Computed values

silver molybdenum oxide (Ag2MoO4) (space group No. 227) by r2SCAN+D4 => unit cell volume 793.0 Å³, number of atoms in the cell 56
potassium yttrium hafnium oxide (KYHf2O6) (space group No. 38) by GGA-PBEsol => volume of the unit cell 271.2 Å³, number of formula units Z 2
I6 Pb5 S2 (space group No. 12) by GGA-PBE => cell volume V (Z = 2) 1014 Å³
strontium ruthenium rhodium silicide (SrRuRhSi2) (space group No. 119) by PET-OMat-S (machine-learned potential) => cell volume 183.1 Å³, number of atoms in the cell 10
magnesium zinc sulfide (Mg3ZnS4) (space group No. 221) by RPBE => volume of the unit cell 144.4 Å³, number of formula units Z 1, volume per atom 18.05 Å³
ordered Si0.5Ge0.4Sn0.1 (space group No. 44) by GFN1-xTB (tight binding) => unit cell volume (20 atoms) 474.7 Å³
titanium vanadium oxide (TiVO4) (space group No. 7) by GGA-PBEsol => unit-cell volume (12 atoms) 120.7 Å³, volume per atom 10.06 Å³
Y-Zr-Al compound YZr3Al8 (space group No. 160) by r²SCAN => cell volume (hexagonal axes) 654.5 Å³, number of atoms in the cell 36